Computed values

Q: What does r²SCAN give for ScCu8In3 [R3m]?
A: The colour CIELAB (L*) is 85, the colour CIELAB (a*) is 1, the colour CIELAB (b*) is 5 and the colour CIELAB (C*) is 5.

Task: estimate the r²SCAN result for δ1-lithium zinc orthophosphate (evaluated at temperature T = 300 K).
Answer: lattice thermal conductivity (a) 6.3 W/(m K), lattice thermal conductivity (b) 8.1 W/(m K) and lattice thermal conductivity (c) 7.5 W/(m K)